Computed values

1. MnFe₂Ge₃ in Cmmm, no. 65, V_Ge⁰ defect, 2b lattice site, (x, y, z) = (0.5, 0, 0), Ge-rich chemical potential limit: r²SCAN formation energy before geometry optimization 2.14 eV, variation of the total magnetic moment 1.6 μ_B
2. Tl2Sn2S5 in C2/c: HSE calculated direct band gap 2.20 eV, calculated SOC-corrected band gap 2.10 eV, calculated smallest direct gap including spin–orbit coupling (SOC) 2.17 eV [experiment: band gap = 1.17 eV]
3. β-Si3N4 in P63/m, Mg on Si's site next to interstitial O: HSE (remark: Mg_Si–O_i(0) can rearrange into a lower defect; Mg_Si–O_i can rearrange into a lower defect; another spin is within 0.1 eV) net spin moment at charge 0 0 μ_B
4. Bi₃GaS₆ in Cmc2₁, no. 36: r2SCAN+rVV10 (remark: without LO-TO splitting) top zone-centre optical mode 360 cm⁻¹
5. Hf₃FeGa₃Ge₂ in P-62m, no. 189: r²SCAN average QTAIM charge of Hf 1.45 e, average QTAIM charge of Fe -0.79 e, average QTAIM charge of Ga -0.17 e, average QTAIM charge of Ge -1.53 e
6. HfO₂(010) (Pbca)/KrF₂(101) interface: r2SCAN+rVV10 ideal work of separation (W_sep) 1.89 J m-2, minimum interfacial distance 1.92 Å, interface dipole potential step ΔV -0.96 eV
7. Hf₂Zr₃N₄ in P-3m1, no. 164: r²SCAN ρλ along the worst axis 16.3 ×10⁻¹⁶ Ω m²
8. D022 TaGa₃: r2SCAN+rVV10 theoretical density 10.52 g/cm^3, decomposition energy (negative if stable) 2 meV atom⁻¹, cohesive energy E_c 4.58 eV atom⁻¹, density of states at the Fermi energy 0.16 per eV per atom
9. MgCoNi in Imma: r²SCAN modulus of rigidity 62.7 GPa, E 162 GPa, Poisson coefficient 0.29, theoretical density 5.96 g/cm^3, bulk modulus of elasticity 128 GPa, universal elastic anisotropy (A_U) 0.31
10. CsCdCmTe₃ in Cmcm, no. 63: r2SCAN+rVV10 maximum integrated spin magnetization within an atomic sphere 6.84 μ_B, min E(other magnetic orders) − min E(altermagnetic orders) -3.6 meV per magnetic atom
11. SrFe2HfO6 in P-6m2: GGA-PBEsol DOS near E_F (about ±0.2 eV) 0.656 states/eV per atom, spin polarisation near the Fermi level -84.81 %, maximum local spin moment 3.939 μ_B
12. Ca₃C₃Cl₂ in Cmcm, no. 63, (010) facet, terminated by half a layer of Cl over Cl, from the bulk band edges: r²SCAN surface ionisation energy 4.8 eV
13. HgCdTeS in R3m, no. 160, electrons: HSE06 + SOC peak thermoelectric power factor per relaxation time at 600 K 2.6 ×10¹⁰ W/(m K² s), peak thermoelectric power factor per relaxation time at 900 K 5.4 ×10¹⁰ W/(m K² s)
14. Pt(111)/Ag(100) interface, lattice match 3: r2SCAN+rVV10 ideal work of separation (W_sep) 3.08 J m-2, minimum interfacial distance 2.67 Å, contact potential difference (CPD) 1.45 eV
15. Ca₂PtZn₃ in P6₃/mmc, no. 194: r²SCAN (remark: metallic, and in good metals electrons carry most of the heat) B/G 2.09, compressional wave velocity 4.16 km/s, transverse speed of sound 2.24 km/s, average sound speed v_avg 2.50 km/s, T_D 280 K, theoretical minimum κ_L 0.68 W/(m K)
16. rock-salt HfN in Fm-3m, (100) surface: RPA, on RPBE's structures CO adsorption energy (RPA) -0.79 eV